## Ba5MoMn4O15 (space group Cmmm)
r²SCAN results
remark: another spin order may be lower
total magnetic moment: 14.0 μB/formula unit

## Sc$_2$SiS (space group R-3m)
r²SCAN results
magnetic moment: 0.00 μB per formula unit

## CuNi$_3$O$_6$ (space group P-1)
r²SCAN results
remark: the magnetic order is undecided
total spin moment per formula unit: 1.0 μB

## tetragonal NaCo₂Se₂ (space group I4/mmm)
r²SCAN results
net magnetic moment: 0.00 μB per formula unit

## LiMn$_3$Ni$_4$O$_{12}$ (space group Im-3)
PBE+U results
remark: another spin order may be lower
magnetic moment: 14.0 μB/formula unit

## SrCa$_3$O$_4$ (space group Cmmm)
r²SCAN results
total magnetic moment: 0.00 μB per formula unit

## Rh$_2$O$_2$F$_3$ (space group C2/c)
r²SCAN results
total spin moment: 0.00 μB/formula unit

## Mg2Al2Te2S3 (space group C2)
r2SCAN+rVV10 results
magnetic moment: 0.00 μB/formula unit

## Th$_2$S$_3$ (thorium sesquisulfide) (space group Pnma)
revTPSS results
total spin moment per formula unit: 0.00 μB

## delafossite CuScO2 (space group R-3m)
HSEsol results
total spin moment: 0.00 μB/formula unit

## NbCoAs (space group Pnma)
r²SCAN results
magnetic moment: 0.82 μB/formula unit

## GeP$_2$Se$_6$ (space group R3)
r2SCAN+rVV10 results
total spin moment: 0.00 μB per formula unit

## LaAgTi$_2$O$_6$ (space group P2/c)
r2SCANh results
total spin moment per formula unit: 0.00 μB

## CdV$_7$F$_{16}$ (space group Immm)
r2SCAN+U results
remark: the magnetic order is undecided
total spin moment: 3.00 μB/formula unit

## Bi$_2$MgSnO$_8$ (space group Imm2)
r2SCAN+rVV10 results
total magnetic moment: 0.00 μB/formula unit

## K$_2$Sc$_2$GeS$_5$ (space group R3m)
r2SCAN+rVV10 results
net moment: 0.00 μB/formula unit

## Cs$_2$MgCdF$_6$ (space group Fm-3m)
r²SCAN results
total spin moment: 0.00 μB/formula unit

## AcI$_3$ (actinium triiodide) (space group P6$_3$/m)
r2SCAN+rVV10 results
net magnetic moment: 0.00 μB/formula unit

## HfZrCr$_2$N$_4$ (space group Pmm2)
PBEsol results
remark: another spin order may be lower
magnetic moment: 3.33 μB/formula unit

## PtZr4C2Cl3 (space group C2/m)
r²SCAN results
total magnetic moment per formula unit: 0.00 μB

## PbNi2Re2TeO14 (space group P3)
r2SCAN+U+rVV10 results
net magnetic moment: 0.00 μB per formula unit

## CuSiSO$_2$ (space group Pmc2$_1$)
rVV10 results
net moment: 0.40 μB/formula unit

## Ag$_5$H$_2$F$_{12}$ (space group P2$_1$/c)
r²SCAN results
remark: the magnetic order is undecided
magnetic moment: 1.00 μB/formula unit

## Ta$_2$Be (space group I4/mcm)
r²SCAN results
net magnetic moment: 0.00 μB per formula unit